1. rhombohedral boron carbide (space group R3̄m, #166): DFT-HSE06 calculated least direct gap 2.55 eV, calculated band gap with spin-orbit coupling 2.53 eV [measured: band gap = 2.09 eV (optical measurements), band gap = 2.1 eV (rhombohedral, 298 K, listed as direct)]